Calculated properties

| Compound | Space group | Case | Method | Result |
|---|---|---|---|---|
| EuC2 | I4/mmm | (101) surface plane, outermost layer a half-occupied layer of Eu, subsurface C | r²SCAN | atom-projected moment m of the Eu atoms closest to the surface 6.66 μ_B |
| NiAs-type CrSb | - | (0001) surface plane, outermost layer a half-occupied layer of Sb, subsurface Cr | r²SCAN | atom-projected moment m of the Cr atoms closest to the surface 3.52 μ_B |